First-principles data

Task: estimate the PBEsol result for Al1 Cu1 Mg2 Se4 in #121.
Answer: unit cell volume 377.8 Å³ and number of formula units Z 2

Task: estimate the r²SCAN+rVV10 result for C₉H₁₁N₃O₂S in #9.
Answer: volume of the unit cell (Z = 4) 949.5 Å³ and volume per atom 9.130 Å³

Task: estimate the WC result for TiTa in P21/m.
Answer: cell volume (Z = 2) 68.71 Å³

Q: What does r2SCAN give for In1 Ta3 V8 in #156?
A: The cell volume is 181.4 Å³, the number of atoms in the cell is 12 and the volume per atom is 15.12 Å³.